BiCdNpO6 in P-31c | r²SCAN shifted to the HSE06 gap + spin-orbit coupling | no(589 nm) 2.62 | refractive index along the c axis at 589 nm 2.56
KAuO in I4/mmm | DFT-r2SCAN | 1D u_rms(K) at 298 K 0.130 angstrom | 1D u_rms(Au) at 298 K 0.113 angstrom | 1D u_rms(O) at 298 K 0.122 angstrom
orthorhombic NaPO3 in Pnma | r²SCAN shifted to the HSE06 gap | direct absorption edge (α = 1 μm⁻¹) 8.02 eV | calculated offset of the absorption onset above the band gap 0.86 eV | direct absorption edge (α = 10 μm⁻¹) 8.95 eV | absorption coefficient at 589 nm from direct transitions 0.00 per μm | η_max of an ideal 0.5 μm thick solar cell (direct transitions only) 0.0 %
tetragonal Pt9ZnSn2 in P4/mmm | DFT-r2SCAN | plasma frequency 2.80 eV | r.m.s. Fermi speed 2.82 ×10⁵ m/s | ρ·λ 19.1 ×10⁻¹⁶ Ω m² | lowest Drude plasma frequency 2.02 eV | ωp,max 3.12 eV | figure of merit ρλ along the optimal transport axis 15.9 ×10⁻¹⁶ Ω m²
monoclinic Ir2Ga5 in C2/c | DFT-r2SCAN | modulus of elasticity in shear 69.4 GPa | elastic modulus 175 GPa | Poisson ratio (ν) 0.26 | density 10.7 g cm⁻³ | hydrostatic bulk modulus 119 GPa | universal anisotropy index A^U 0.41
hexagonal ScPdGe in P-6m2 | DFT-r2SCAN | small-sphere absorption in water over the 400–700 nm range 17 μm²/μm³ | small-sphere absorption in water over the 700–1350 nm range 3.4 μm²/μm³
orthorhombic K2TiF5(100) surface in Immm, 4.0 Å thick | DFT-r2SCAN | net magnetization 0.12 μ_B/atom
Ti4InN in Cmcm | DFT-r2SCAN | incompressibility 132 GPa
tetragonal LiSr2NTe in P4/mmm | DFT-r2SCAN | r2SCAN band gap without spin-orbit coupling 0.41 eV
trigonal CoWO3(BO3) in P-3 | r²SCAN+U | enthalpy of formation -1.96 eV per atom
orthorhombic Ag2MgGeS4 in Pmn2_1 | r²SCAN + spin-orbit coupling | undoped Seebeck coefficient at 900 K -597 uV/K
tetragonal YPd5Ag2 in I4/mmm | DFT-r2SCAN | ρλ figure of merit along the worst transport axis 21.6 ×10⁻¹⁶ Ω m²
Ba3CeNi2O8 in P-3m1 | DFT-HSE06 | largest absolute integrated magnetization in any Ni atomic sphere 1.91 μB | largest absolute integrated magnetization in any O atomic sphere 0.35 μB
monoclinic NdSbO4 in P2_1/c | DFT-r2SCAN | highest LO frequency of the IR-active modes 777 cm^-1
rhombohedral Ca3Ni8Zn in R3m | DFT-r2SCAN | ρλ figure of merit along the worst transport axis 27.8 ×10⁻¹⁶ Ω m² | spin polarization of the current -31 %
monoclinic LaAsP4 in P2_1/m | DFT-r2SCAN | La rms displacement from equilibrium along a, ⟨u_a²⟩^(1/2), at 298 K 0.106 angstrom | rms vibrational amplitude of La in the b direction at 298 K 0.086 angstrom | rms thermal displacement of La atoms parallel to c at 298 K 0.085 angstrom | As rms displacement from equilibrium along a, ⟨u_a²⟩^(1/2), at 298 K 0.110 angstrom | rms vibrational amplitude of As in the b direction at 298 K 0.094 angstrom | rms thermal displacement of As atoms parallel to c at 298 K 0.098 angstrom